Calculated properties

Sr2BiVO6 (#36), at 300 K by DFT (r2SCAN) -> phononic part of the thermal conductivity for heat flow along the crystallographic a axis 1.6 W/(m·K), lattice thermal conductivity along [010] 0.81 W/(m·K), c-axis lattice thermal conductivity 2.6 W/(m·K)
CaY4Si3O13 (#173), at 300 K by DFT (r2SCAN) -> phononic part of the thermal conductivity for heat flow along the crystallographic a axis 1.4 W/(m·K), lattice thermal conductivity along [010] 1.4 W/(m·K), c-axis lattice thermal conductivity 1.6 W/(m·K)
Sr3LaRhO6 (#167), at 600 K by DFT (r2SCAN) -> phononic part of the thermal conductivity for heat flow along the crystallographic a axis 1.7 W/(m·K), lattice thermal conductivity along [010] 1.7 W/(m·K), c-axis lattice thermal conductivity 2.6 W/(m·K)
YCuZnAs2 (#156), at 300 K by DFT (r2SCAN) -> phononic part of the thermal conductivity for heat flow along the crystallographic a axis 4.1 W/(m·K), lattice thermal conductivity along [010] 4.1 W/(m·K), c-axis lattice thermal conductivity 1.5 W/(m·K)
BaCa2P2 (#164), at 600 K by r2SCAN+rVV10 -> phononic part of the thermal conductivity for heat flow along the crystallographic a axis 2.2 W/(m·K), lattice thermal conductivity along [010] 2.2 W/(m·K), c-axis lattice thermal conductivity 1.7 W/(m·K)
Ba3Ge6O12N2 (#147), at 600 K by DFT (r2SCAN) -> κ_lat 1.1 W/(m·K), lattice contribution to thermal conductivity in the isotopically pure limit 1.1 W/(m·K), κ_lat (grain size 100 nm) 1.1 W/(m·K), thermal diffusivity due to phonons 0.46 mm²/s, C_V/V 2.49 MJ/(m³ K), heat-capacity-weighted anharmonic linewidth-to-frequency ratio in percent 5.6
MgZnTe2 (P3m1), at 300 K by r2SCAN+rVV10 -> phononic part of the thermal conductivity for heat flow along the crystallographic a axis 9.2 W/(m·K), lattice thermal conductivity along [010] 9.2 W/(m·K), c-axis lattice thermal conductivity 8.7 W/(m·K)
Cu3VSeS3 (R3m), at 600 K by DFT (r2SCAN) -> phononic part of the thermal conductivity for heat flow along the crystallographic a axis 3.8 W/(m·K), lattice thermal conductivity along [010] 3.8 W/(m·K), c-axis lattice thermal conductivity 4.2 W/(m·K)
La3YV4O16 (#21), at 300 K by DFT (r2SCAN) -> phononic part of the thermal conductivity for heat flow along the crystallographic a axis 6.1 W/(m·K), lattice thermal conductivity along [010] 4.9 W/(m·K), c-axis lattice thermal conductivity 4.9 W/(m·K)
PdNb2O6 (#15), at 600 K by DFT (r2SCAN) -> κ_lat 3.2 W/(m·K), lattice contribution to thermal conductivity in the isotopically pure limit 3.2 W/(m·K), κ_lat (grain size 100 nm) 2.7 W/(m·K), thermal diffusivity due to phonons 1.1 mm²/s, C_V/V 2.93 MJ/(m³ K), heat-capacity-weighted anharmonic linewidth-to-frequency ratio in percent 4.4
Ti3GeO8 (C222), at 600 K by DFT (r2SCAN) -> phononic part of the thermal conductivity for heat flow along the crystallographic a axis 6.4 W/(m·K), lattice thermal conductivity along [010] 4.4 W/(m·K), c-axis lattice thermal conductivity 6.3 W/(m·K)
PtS2 (#186), at 600 K by r2SCAN+rVV10 -> phononic part of the thermal conductivity for heat flow along the crystallographic a axis 63 W/(m·K), lattice thermal conductivity along [010] 63 W/(m·K), c-axis lattice thermal conductivity 1.5 W/(m·K)
NaInO2 (#166), at 600 K by DFT (r2SCAN) -> κ_lat 5.0 W/(m·K), lattice contribution to thermal conductivity in the isotopically pure limit 5.1 W/(m·K), κ_lat (grain size 100 nm) 4.1 W/(m·K), thermal diffusivity due to phonons 1.6 mm²/s, C_V/V 3.19 MJ/(m³ K), heat-capacity-weighted anharmonic linewidth-to-frequency ratio in percent 5.5
MgGeB2O6 (#15), at 600 K by DFT (r2SCAN) -> κ_lat 6.7 W/(m·K), lattice contribution to thermal conductivity in the isotopically pure limit 6.8 W/(m·K), κ_lat (grain size 100 nm) 4.9 W/(m·K), thermal diffusivity due to phonons 1.7 mm²/s, C_V/V 4.01 MJ/(m³ K), heat-capacity-weighted anharmonic linewidth-to-frequency ratio in percent 3.3
LiCuVO4 (#74), at 300 K by DFT (r2SCAN) -> phononic part of the thermal conductivity for heat flow along the crystallographic a axis 6.7 W/(m·K), lattice thermal conductivity along [010] 4.8 W/(m·K), c-axis lattice thermal conductivity 1.9 W/(m·K)
Ca2BeSi2O7 (#113), at 300 K by DFT (r2SCAN) -> κ_lat 3.5 W/(m·K), lattice contribution to thermal conductivity in the isotopically pure limit 3.5 W/(m·K), κ_lat (grain size 100 nm) 2.8 W/(m·K), thermal diffusivity due to phonons 1.5 mm²/s, C_V/V 2.38 MJ/(m³ K), heat-capacity-weighted anharmonic linewidth-to-frequency ratio in percent 2.7